DFT results

Co$_{2}$PtAl$_{4}$ [Imm2, No. 44]
functional: HSE06 hybrid DFT
enthalpy of formation: -0.31 eV/atom

LaScAl2O6 [Imm2]
functional: DFT-LDA
remark: doubtful: it includes the strain energy of another functional's geometry
enthalpy of formation: -3.63 eV/atom